Si2CGe (P3m1) | MACE-MPA-0 (machine-learned potential) (remark: doubtful: it relaxed to a cell whose proportions differ from the given one's by over 8%) | unit cell volume (Z = 1) 58.74 Å³
orthorhombic BaInGaO₄ (Imma) | r²SCAN | unit cell volume 410.5 Å³ | number of formula units Z 4
monoclinic GaMoSbSe₅ (C2) | r²SCAN+rVV10 | unit cell volume (160 atoms) 3976 Å³
SbI3 (Pnma) | r²SCAN+D4 | unit cell volume (16 atoms) 693.6 Å³ | volume per atom 43.35 Å³
monoclinic Y₂FeRu₃As₂P₂ (C2) | r²SCAN | unit cell volume 321.5 Å³ | number of atoms in the cell 20 | volume per atom 16.08 Å³
tetragonal ZrHfO₄ (I4₁/a) | PET-OMAD-S (machine-learned potential) | unit cell volume 263.5 Å³ | number of formula units Z 4
monoclinic CaPAs (P2₁/m) | rev-vdW-DF2 | unit cell volume (Z = 2) 131.6 Å³
orthorhombic K₂SBr₃F₃ (Fmm2) | GGA-PBEsol | unit cell volume 906.9 Å³ | number of formula units Z 4
monoclinic Mo₂TcO₈ (C2/m) | r²SCAN+rVV10 | unit cell volume 291.1 Å³ | number of atoms in the cell 22
monoclinic LiLa₂NbO₆ (P2₁/c) | HSE | unit cell volume (20 atoms) 257.6 Å³ | volume per atom 12.88 Å³
rhombohedral FePd₆ (R-3m) | r²SCAN | unit cell volume (hexagonal axes, Z = 3) 311.2 Å³
Ag2MnO3 (P41212) | r²SCAN+U | unit cell volume 618.7 Å³ | number of formula units Z 8
monoclinic CdZnSe₂ (Cm) | Stillinger-Weber (force field) | unit cell volume 401.6 Å³ | number of formula units Z 4
rhombohedral copper aluminum disulfide (R3m) | GGA-PBEsol | unit cell volume (hexagonal axes) 220.0 Å³ | number of atoms in the cell 12
Ba2PdPtTe2 (Pc) | HISS | unit cell volume (Z = 2) 349.6 Å³
tetragonal Fe₈Co₂AlSn (I4/mmm) | HSE | unit cell volume 314.1 Å³ | number of atoms in the cell 24 | volume per atom 13.09 Å³
orthorhombic ordered NaSn₀.₅Ge₀.₅Se₂ (Pmn2₁) | r²SCAN+rVV10 | unit cell volume 451.2 Å³ | number of atoms in the cell 16
tetragonal FePt₄Pd₃ (I4/mmm) | GGA-PBEsol | unit cell volume 231.5 Å³ | number of atoms in the cell 16 | volume per atom 14.47 Å³
Mn4Rh4BiSb3 (P-43m) | HSE03 | unit cell volume (Z = 1) 234.9 Å³
C16H20CoN14S2 (P-1) | r²SCAN+rVV10 | unit cell volume 537.4 Å³ | number of formula units Z 1 | volume per atom 10.14 Å³
RbK2MnBr6 (P21/c) | r²SCAN+U+rVV10 | unit cell volume 663.0 Å³ | number of formula units Z 2
tetragonal SrMg₂PtPb (I4mm) | r²SCAN | unit cell volume (Z = 2) 252.8 Å³
orthorhombic LiSr₂AgSb₂ (Pmmn) | r²SCAN | unit cell volume 340.1 Å³ | number of atoms in the cell 12
Ba3Br5Cl (Amm2) | GGA-PBEsol | unit cell volume (Z = 2) 575.2 Å³ | volume per atom 31.95 Å³
tetragonal SrCo₂P₄ (I4/mmm) | SG4 | unit cell volume 225.6 Å³ | number of formula units Z 2
orthorhombic W₄NbC₅ (Amm2) | GGA-PBEsol | unit cell volume (20 atoms) 209.5 Å³
rhombohedral ordered Mg₀.₅Zn₀.₅La₂Ag (R-3m) | PET-OMat-S (machine-learned potential) | unit cell volume (hexagonal axes, 24 atoms) 684.6 Å³
double perovskite Ca₂FeReO₆ | PBE+U | unit cell volume (20 atoms) 241.2 Å³
tetragonal CaVMnP₂ (I-4m2) | r²SCAN | unit cell volume 176.6 Å³ | number of atoms in the cell 10 | volume per atom 17.66 Å³
B2 NiMn (Pm-3m) | BLYP | unit cell volume 26.01 Å³ | number of formula units Z 1 | volume per atom 13.00 Å³
monoclinic ZrTi₂NiPd₃As₄ (Pm) | r²SCAN | unit cell volume 183.1 Å³ | number of formula units Z 1
tetragonal Ba₂Zn₃GaSn₄ (P-4m2) | GGA-PBEsol | unit cell volume 250.9 Å³ | number of formula units Z 1